Formula	Space group	Case	Functional	Mean outward shift of the defect site's first shell of neighbours [Å]	Largest shift of a host atom [Å]
Ca1 Ge2 Rh1	C2/m	neutral Ge-site vacancy (site 3 of 3), 32-atom simulation cell	r²SCAN	0.176	0.374
Al4 In1 N5	Imm2	neutral N-site vacancy (next to 2 Al and 2 In), 50-atom simulation cell	r²SCAN	-0.038	0.203
Bi1 Co1 La4 Sn1	P21/m	neutral antisite Co on the Sn sublattice, 28-atom simulation cell	r²SCAN	-0.081	0.569
In3 Pd13	Amm2	neutral Pd-site vacancy (site 2 of 7), 32-atom simulation cell	r²SCAN	-0.040	0.095
Hf7 N8 Zr1	P-1	neutral N-site vacancy (site 1 of 4), 32-atom simulation cell	r²SCAN	0.013	0.050
Au1 Ga1 Sr1 Zn2	I4mm	neutral Zn-site vacancy, 25-atom simulation cell	r²SCAN	-0.050	0.268
Ag1 Au2 Pd9	P4/mmm	neutral Pd-site vacancy (site 4 of 4), 24-atom simulation cell	r²SCAN	-0.033	0.099
WMoRuNi	Pmmm	neutral Ni-on-W antisite, 32-atom cell	r²SCAN	-0.031	0.045